{"formula": "La6MgSn2S14", "sg": "P3", "case": "electrons as charge carriers", "xc": "r2SCAN+SOC", "Seebeck coefficient at 300 K (doping 1e+18 per cm³) [μV/K]": -663, "Seebeck coefficient at 300 K (doping 1e+19 per cm³) [μV/K]": -465, "Seebeck coefficient at 300 K (doping 1e+20 per cm³) [μV/K]": -268, "Seebeck coefficient at 300 K (doping 1e+21 per cm³) [μV/K]": -76}
{"formula": "Ba2MnAlS5", "sg": "Cmc21", "xc": "r2SCAN+rVV10", "remark": "has imaginary modes; without LO-TO splitting", "highest zone-center phonon [cm⁻¹]": 495}
{"formula": "SnGe3", "sg": "R3m", "xc": "r2SCAN meta-GGA", "lattice constant a [Å]": 4.179, "lattice constant c [Å]": 40.97, "density [g/cm³]": 5.411, "mean distance to the nearest neighbour [Å]": 2.521}
{"formula": "Rb6CuSi2O8", "sg": "P-1", "xc": "r2SCAN+U", "electrons per atom (filled shells, Rb 4p)": 6.0, "band centre from the valence band top (filled shells, Rb 4p) [eV]": -10.23, "electrons per atom (filled shells, Cu 3d)": 9.3, "band centre from the valence band top (filled shells, Cu 3d) [eV]": -3.70, "electrons per atom (filled shells, Si 3p)": 0.9, "band centre from the valence band top (filled shells, Si 3p) [eV]": -3.64}
{"formula": "KLaSi(CN2)4", "sg": "P21212", "case": "electrons as charge carriers", "xc": "r2SCAN+SOC", "Seebeck coefficient at 300 K (doping 1e+18 per cm³) [μV/K]": -714, "Seebeck coefficient at 300 K (doping 1e+19 per cm³) [μV/K]": -515, "Seebeck coefficient at 300 K (doping 1e+20 per cm³) [μV/K]": -317, "Seebeck coefficient at 300 K (doping 1e+21 per cm³) [μV/K]": -121}
{"formula": "YSc4S6", "sg": "Cmcm", "xc": "r2SCAN meta-GGA", "wavelength (dip in reflectance) [nm]": 530, "reflectance (dip in reflectance) [%]": 8}
{"formula": "K2Si4O9", "sg": "P63/m", "case": "at 600 K", "xc": "r2SCAN meta-GGA", "cubic forces at classical thermal displacements percent of harmonic": 19, "four phonon percent of heat carrying phonons scattering": 21, "tunnelling percent of conductivity": 35}
{"formula": "LiCu3SiTe2Se2", "sg": "Pnma", "xc": "r2SCAN meta-GGA", "shear modulus [GPa]": 22, "Young's modulus [GPa]": 56}
{"formula": "2H-WSe2", "sg": "P63/mmc", "case": "Rh on W's site, in the growth that favours it most", "xc": "r2SCAN+rVV10 with HSE06 band edges", "formation energy with Fermi level at valence band top (charge +3) [eV]": 2.40, "formation energy with Fermi level at valence band top (charge +2) [eV]": 2.07, "formation energy with Fermi level at valence band top (charge +1) [eV]": 2.01, "formation energy with Fermi level at valence band top (charge 0) [eV]": 2.58, "formation energy with Fermi level at valence band top (charge -1) [eV]": 3.34, "formation energy with Fermi level at valence band top (charge -2) [eV]": 4.73}
{"formula": "ZrPt5Sb", "sg": "P4/mmm", "xc": "r2SCAN meta-GGA", "lattice constant a [Å]": 4.021, "lattice constant c [Å]": 7.672}
{"formula": "BaAuP", "sg": "P63/mmc", "xc": "r2SCAN+rVV10", "mean Bader basin volume (Ba) [Å³]": 25.4, "mean Bader basin volume (Au) [Å³]": 25.9, "mean Bader basin volume (P) [Å³]": 24.8}
{"formula": "Rb2LiPuBr5", "sg": "Cmc21", "xc": "r2SCAN+rVV10", "magnetic moment [μB per atom]": 0.7}
{"formula": "Pd7Se4(101)", "sg": "P21212", "xc": "r2SCAN meta-GGA", "adsorption energy of whole CH4 in r2SCAN [eV]": -0.17}
{"formula": "Na2GeSe3", "sg": "P21/c", "xc": "r2SCAN+rVV10", "mean Bader basin volume (Na) [Å³]": 10.3, "mean Bader basin volume (Ge) [Å³]": 15.4, "mean Bader basin volume (Se) [Å³]": 39.8}
{"formula": "xenotime TbPO4", "case": "F atom occupying an O lattice site", "xc": "r2SCAN with HSE06 band edges", "zero phonon line (hole capture at charge -1) [eV]": 4.39, "relaxation energy (hole capture at charge -1) [eV]": 2.03, "mean phonon energy (hole capture at charge -1) [meV]": 70, "classical barrier to nonradiative capture (hole capture at charge -1) [eV]": 0.69, "emission peak if radiative (hole capture at charge -1) [eV]": 2.36, "emission width at 300 K (hole capture at charge -1) [eV]": 0.95}
{"formula": "Ba2TeO5", "sg": "C2/c", "case": "p-type conduction", "xc": "HSE06+SOC", "remark": "The holes are so heavy that they may hop rather than move in bands, which the calculation assumes", "highest power factor over relaxation time (300 K) [×10¹⁰ W/(m K² s)]": 14, "highest power factor over relaxation time (600 K) [×10¹⁰ W/(m K² s)]": 19, "highest power factor over relaxation time (900 K) [×10¹⁰ W/(m K² s)]": 19}
{"formula": "amorphous SiZnYNaOx (Si:Zn:Y:Na = 59:23:11:7)", "xc": "r2SCAN+rVV10", "remark": "a learned potential made the glass", "Cahill-Pohl minimum thermal conductivity at 300 K [W/(m K)]": 0.95, "Cahill-Pohl minimum thermal conductivity at high temperature [W/(m K)]": 1.1, "longitudinal speed of sound [km/s]": 5.11, "transverse speed of sound [km/s]": 2.93}
{"formula": "ZrTiCo2", "sg": "Fm-3m", "xc": "r2SCAN meta-GGA", "volume [Å³ per atom]": 15}
{"formula": "CrZn12", "sg": "Im-3", "case": "on the lattice of CrAl12", "xc": "SevenNet-l3i5 (machine-learned potential)", "shear modulus (Hill average) [GPa]": 8.41, "Young's modulus (Hill average) [GPa]": 24.02, "elastic constant C11 [GPa]": 58.27, "elastic constant C12 [GPa]": 54.00, "elastic constant C44 [GPa]": 19.01, "Poisson's ratio (Hill average)": 0.428}
{"formula": "Fe3Sn", "sg": "Pmmn", "xc": "r2SCAN meta-GGA", "formation energy [eV per atom]": 0.1}
{"formula": "hexagonal GeO2", "case": "Ge vacancy", "xc": "HSE06 hybrid DFT", "remark": "v_Ge can rearrange into a lower defect; shallow levels aren't counted", "highest stable charge [e]": 0}
{"formula": "Sr3Pd8Bi", "sg": "R3m", "xc": "r2SCAN meta-GGA", "states at the Fermi level per eV per atom of its element (Sr 4d)": 0.24, "states at the Fermi level per eV per atom of its element (Pd 4d)": 0.57, "states at the Fermi level per eV per atom of its element (Bi 6s)": 0.028, "states at the Fermi level per eV per atom of its element (Bi 6p)": 1.12}
{"formula": "Ba2SeS", "sg": "R-3m", "case": "Ba vacancy", "xc": "r2SCAN+rVV10 with HSE06 band edges", "remark": "further charges may be stable", "zero phonon line (electron capture at charge -1) [eV]": 1.94, "relaxation energy (electron capture at charge -1) [eV]": 0.45, "mean phonon energy (electron capture at charge -1) [meV]": 17, "lower bound on the Huang Rhys factor (electron capture at charge -1)": 25.9, "classical barrier to nonradiative capture (electron capture at charge -1) [eV]": 1.25, "emission peak if radiative (electron capture at charge -1) [eV]": 1.49}
{"formula": "Ba7Al13", "sg": "P-3m1", "case": "K atom occupying a Ba lattice site (site 2 of 4), 1 in 14", "xc": "DFT (PBEsol)", "density of states within about 0.4 eV of the Fermi level [states/eV per atom]": 0.475}
{"formula": "MgCdSe2", "sg": "P-4m2", "xc": "r2SCAN and r2SCAN+rVV10", "remark": "signs depend on the cell's orientation", "ions' part of the Pockels coefficient (r51) [pm/V]": 0.55, "ions' part of the Pockels coefficient (r13) [pm/V]": 0.30}
{"formula": "Cs5GeAs3", "sg": "Pnma", "case": "at 300 K", "xc": "r2SCAN+rVV10", "lattice thermal conductivity (a) [W/(m K)]": 0.29, "lattice thermal conductivity (b) [W/(m K)]": 0.36, "lattice thermal conductivity (c) [W/(m K)]": 0.26}
{"formula": "Li3Cr2(CO3)2(PO4)2", "sg": "P1", "xc": "HSE06 hybrid DFT", "sizes of the largest moments within atomic spheres (Cr) [μB]": 2.39}
{"formula": "CdZnGeSe4", "sg": "I-4", "case": "+2.4% uniaxial strain along [100], other dimensions held", "xc": "HSE06 hybrid DFT", "computed smallest direct gap [eV]": 1.779}
{"formula": "Sc6Pt2O", "sg": "P21/c", "xc": "r2SCAN meta-GGA", "formation energy [eV per atom]": -1.4}
{"formula": "NbWFe4", "sg": "P-3m1", "xc": "r2SCAN meta-GGA", "magnetic moment [μB per atom]": 1.6}
{"formula": "BaIrNiCu", "sg": "R3m", "case": "-0.8% biaxial strain in the (0001) plane", "xc": "PET-OMat-S (machine-learned potential)", "lowest optical phonon at the zone centre (negative if imaginary) [cm⁻¹]": 52.02}
{"formula": "Mg2CdZn2O5", "sg": "R-3m", "xc": "PET-MAD-S 1.6 (machine-learned potential)", "lowest optical phonon at the zone centre (negative if imaginary) [cm⁻¹]": 77.67, "mean lattice thermal conductivity at 300 K [W/(m K)]": 6.587, "lattice thermal conductivity across the c axis at 300 K [W/(m K)]": 7.223, "lattice thermal conductivity along the c axis at 300 K [W/(m K)]": 5.314, "mean lattice thermal conductivity at 300 K with a single isotope of each element [W/(m K)]": 6.693}